hexagonal Pd3NiCo4 [P-6m2]
functional: PBEsol
remark: another spin order may be lower
magnetic moment per formula unit: 8.80 μB

trigonal Mo8Ni3N12 [P312]
functional: r2SCAN
remark: the magnetic order is undecided
magnetic moment per formula unit: 1.06 μB

triclinic V2CuO6 [P-1]
functional: PBEsol+U
magnetic moment per formula unit: 1.00 μB

orthorhombic WLiF4 [Cmmm]
functional: r2SCAN+U
magnetic moment per formula unit: 3.0 μB